Simulation summary

r2SCAN+rVV10 run on MnTl2Sb2Se6 in C2/m, no. 12 finished: density of states at the Fermi level with spin-orbit coupling = 0.44 per eV per atom
r2SCAN meta-GGA run on CaMg3Ag in Cmmm finished: absorptive part of the interband relative permittivity at 0.5 eV = 84, absorptive part of the interband relative permittivity at 0.75 eV = 45, absorptive part of the interband relative permittivity at 1 eV = 29, absorptive part of the interband relative permittivity at 1.25 eV = 26, absorptive part of the interband relative permittivity at 1.5 eV = 28, absorptive part of the interband relative permittivity at 2 eV = 10